Calculated properties

Within PET-OMat-S (machine-learned potential), Ru9Nb2Ta [P-3m1, No. 164] is found to have a unit cell volume (Z = 1) of 177.9 Å³ and a volume per atom of 14.82 Å³.
Within MACE-MPA-0 (machine-learned potential), VTa2N3 [P-62m, No. 189] is found to have a unit cell volume (Z = 1) of 64.49 Å³ and a volume per atom of 10.75 Å³.